First-principles data

[r2SCAN] amorphous InGaZnO4, C on Ga's site, mean over sites, Fermi level at the valence band's top, against graphite and α-Ga (remark: the same calculation in HSE06 failed its lab check; a learned potential made the glass; only 1 of 6 sites gave a value): E_form for charge state 0 = 3.24 eV
[r2SCAN] amorphous Nb28.57O71.43, carbon replacing oxygen, mean over sites, Fermi level at the valence band's top, against graphite and O2 molecules (remark: the same calculation in HSE06 failed its lab check; a learned potential made the glass): E_form for charge state +2 = 1.26 eV, E_form for charge state +1 = 3.95 eV, E_form for charge state 0 = 6.28 eV, E_form for charge state -1 = 9.50 eV, E_form for charge state -2 = 12.15 eV
[r2SCAN] amorphous La40O60, interstitial chlorine, mean over sites, Fermi level at the valence band's top, against Cl2 molecules (remark: the same calculation in HSE06 failed its lab check; a learned potential made the glass): E_form for charge state 0 = -0.71 eV, E_form for charge state -1 = -0.44 eV
[HSE06] amorphous N18.18O45.45Si36.36, oxygen interstitial, mean over sites, Fermi level at the valence band's top, against O2 molecules (remark: this method failed its lab check in oxides; a learned potential made the glass; HSE06 spreads holes too much in silica): E_form for charge state 0 = -0.27 eV, E_form for charge state -1 = 2.60 eV, E_form for charge state -2 = 4.96 eV